DFT results

According to DFT (PBEsol), cubic In3BP4 (P-43m, no. 215) has a ΔHf of -0.07 eV per atom.
According to DFT (PBEsol), trigonal zirconium tantalum carbide (ZrTa2C3) (P-3m1, no. 164) has a ΔHf of -0.79 eV per atom.
At the r²SCAN+rVV10 level, monoclinic MoBrF2 (C2/m, no. 12) shows a ΔHf of -1.93 eV per atom.
According to r²SCAN+rVV10, triclinic InI2Br (P1, no. 1) has a ΔHf of -0.74 eV per atom.
At the r2SCAN meta-GGA level, rhombohedral magnesium molybdenum nitride (MgMo2N3) (R-3m, no. 166) shows a ΔHf of -0.80 eV per atom.
According to HSEsol, LaCuMgSe3 (Cmcm) has a ΔHf of -1.52 eV per atom.
At the r2SCAN meta-GGA level, tetragonal Y-Pt-Al compound YPt4Al4 (P4/nmm, no. 129) shows a ΔHf of -1.13 eV per atom.
According to PET-MAD-S 1.6+D3(BJ) (machine-learned potential), monoclinic aluminum indium gallium arsenide (Al2In2GaAs5) (Pm, no. 6) has a ΔHf of -0.46 eV per atom.
According to r2SCAN meta-GGA, orthorhombic Ti-Ga compound TiGa2 (Cmcm, no. 63) has a ΔHf of -0.40 eV per atom.
At the AM05 level, tetragonal sodium aluminum silicide (NaAlSi) (P4/nmm, no. 129) (remark: doubtful: it includes the strain energy of another functional's geometry) shows a ΔHf of -0.07 eV per atom.
According to r²SCAN+rVV10, Ag2TiBr6 (C2) has a ΔHf of -0.89 eV per atom.
At the DFT (PBE) level, cubic Rh-Sn compound RhSn (Pm-3m, no. 221) shows a ΔHf of -0.30 eV per atom.
According to r2SCAN meta-GGA, URhSi (P-62m) has a ΔHf of -0.70 eV per atom.
According to r²SCAN+U, monoclinic lithium vanadium oxide (Li3V2O5) (C2/c, no. 15) has a ΔHf of -2.45 eV per atom.
According to r²SCAN+rVV10, rhombohedral manganese oxide (Mn2O3) (R-3, no. 148) has a ΔHf of -2.12 eV per atom. Measurements on Mn2O3 (cubic, Ia-3) find a formation enthalpy of -959 kJ/mol, or -1.988 eV/atom.
According to r2SCAN meta-GGA, tetragonal BaSb2Po5 (P4/mmm, no. 123) has a ΔHf of -0.33 eV per atom.
At the r2SCAN meta-GGA level, AuCd (P6/mmm) shows a ΔHf of -0.17 eV per atom. Experimentally, AuCd (phase not stated) has a formation enthalpy of -9.28 kcal/mol, or -0.201 eV/atom (298.15 K).
According to r2SCAN meta-GGA, tetragonal strontium copper phosphide (SrCuP) (P4/nmm, no. 129) has a ΔHf of -0.79 eV per atom.
According to r2SCAN meta-GGA, tetragonal lead titanium selenide (PbTiSe3) (P4mm, no. 99) has a ΔHf of -0.88 eV per atom.
At the r²SCAN+rVV10 level, monoclinic SrTeI (P21/c, no. 14) shows a ΔHf of -1.64 eV per atom.
At the r2SCAN meta-GGA level, monoclinic strontium terbium ruthenium oxide (Sr2TbRuO6) (P21/c, no. 14) shows a ΔHf of -2.73 eV per atom.
According to r²SCAN+rVV10, rhombohedral Ba11Te9F4 (R-3m, no. 166) has a ΔHf of -2.53 eV per atom.
At the r2SCAN meta-GGA level, ThHfSb (I4/mmm) shows a ΔHf of -0.68 eV per atom.
At the r²SCAN+rVV10 level, hexagonal potassium sulfide (K2S2) (P-62m, no. 189) shows a ΔHf of -1.12 eV per atom. Experiment gives it a formation enthalpy of -432.2 kJ/mol (298 K).